{"compound": "TaFeSi", "space_group": "Pnma", "method": "DFT (r2SCAN)", "RMS atomic displacement (Si, a axis, 298 K) [Å]": 0.061, "root-mean-square displacement of silicon atoms along b at 298 K [Å]": 0.060, "rms displacement of Si along c at 298 K [Å]": 0.066}
{"compound": "tetragonal AgNi2VS4", "space_group": "P-42m", "method": "DFT (r2SCAN)", "rms displacement of Ag along c at 298 K [Å]": 0.103, "u_rms of Ag perpendicular to c at 298 K [Å]": 0.202, "rms displacement of Ni along c at 298 K [Å]": 0.180, "u_rms of Ni perpendicular to c at 298 K [Å]": 0.119, "rms displacement of V along c at 298 K [Å]": 0.099, "u_rms of V perpendicular to c at 298 K [Å]": 0.097}
{"compound": "monoclinic NaNd2OsO6", "space_group": "P21/c", "method": "DFT (r2SCAN)", "RMS atomic displacement (Na, a axis, 298 K) [Å]": 0.087, "root-mean-square displacement of sodium atoms along b at 298 K [Å]": 0.085, "rms displacement of Na along c at 298 K [Å]": 0.082, "RMS atomic displacement (Nd, a axis, 298 K) [Å]": 0.077, "root-mean-square displacement of neodymium atoms along b at 298 K [Å]": 0.068, "rms displacement of Nd along c at 298 K [Å]": 0.077}
{"compound": "KBS2O8", "space_group": "P4/ncc", "method": "DFT (r2SCAN)", "rms displacement of K along c at 298 K [Å]": 0.118, "u_rms of K perpendicular to c at 298 K [Å]": 0.146, "rms displacement of B along c at 298 K [Å]": 0.084, "u_rms of B perpendicular to c at 298 K [Å]": 0.107, "rms displacement of S along c at 298 K [Å]": 0.094, "u_rms of S perpendicular to c at 298 K [Å]": 0.097}
{"compound": "Ca2B2O5", "space_group": "P212121", "method": "DFT (r2SCAN)", "RMS atomic displacement (O, a axis, 298 K) [Å]": 0.110, "root-mean-square displacement of oxygen atoms along b at 298 K [Å]": 0.088, "rms displacement of O along c at 298 K [Å]": 0.086}
{"compound": "Ga2AlVO6", "space_group": "C2/c", "method": "r2SCAN+U", "RMS atomic displacement (Ga, a axis, 298 K) [Å]": 0.061, "root-mean-square displacement of gallium atoms along b at 298 K [Å]": 0.064, "rms displacement of Ga along c at 298 K [Å]": 0.061, "RMS atomic displacement (Al, a axis, 298 K) [Å]": 0.064, "root-mean-square displacement of aluminum atoms along b at 298 K [Å]": 0.062, "rms displacement of Al along c at 298 K [Å]": 0.058}
{"compound": "tetragonal Ti2Ni2GaBi", "space_group": "I-42d", "method": "DFT (r2SCAN)", "rms displacement of Bi along c at 298 K [Å]": 0.067, "u_rms of Bi perpendicular to c at 298 K [Å]": 0.064}
{"compound": "SrLaZnRuO6", "space_group": "Pc", "method": "DFT (r2SCAN)", "RMS atomic displacement (O, a axis, 298 K) [Å]": 0.087, "root-mean-square displacement of oxygen atoms along b at 298 K [Å]": 0.091, "rms displacement of O along c at 298 K [Å]": 0.090}
{"compound": "hexagonal BiTa7O19", "space_group": "P-6c2", "method": "DFT (r2SCAN)", "rms displacement of Bi along c at 298 K [Å]": 0.121, "u_rms of Bi perpendicular to c at 298 K [Å]": 0.097, "rms displacement of Ta along c at 298 K [Å]": 0.060, "u_rms of Ta perpendicular to c at 298 K [Å]": 0.072, "rms displacement of O along c at 298 K [Å]": 0.083, "u_rms of O perpendicular to c at 298 K [Å]": 0.088}
{"compound": "Mg4ZnO5", "space_group": "C2/m", "method": "DFT (r2SCAN)", "RMS atomic displacement (Mg, a axis, 298 K) [Å]": 0.064, "root-mean-square displacement of magnesium atoms along b at 298 K [Å]": 0.064, "rms displacement of Mg along c at 298 K [Å]": 0.064, "RMS atomic displacement (Zn, a axis, 298 K) [Å]": 0.068, "root-mean-square displacement of zinc atoms along b at 298 K [Å]": 0.070, "rms displacement of Zn along c at 298 K [Å]": 0.068}
{"compound": "Ba3CoSb2O9", "space_group": "P63/mmc", "method": "r2SCAN+U", "rms displacement of O along c at 298 K [Å]": 0.100, "u_rms of O perpendicular to c at 298 K [Å]": 0.102}
{"compound": "triclinic Ba2ZnB6O12", "space_group": "P-1", "method": "DFT (r2SCAN)", "RMS atomic displacement (B, a axis, 298 K) [Å]": 0.088, "root-mean-square displacement of boron atoms along b at 298 K [Å]": 0.087, "rms displacement of B along c at 298 K [Å]": 0.124, "RMS atomic displacement (O, a axis, 298 K) [Å]": 0.092, "root-mean-square displacement of oxygen atoms along b at 298 K [Å]": 0.091, "rms displacement of O along c at 298 K [Å]": 0.156}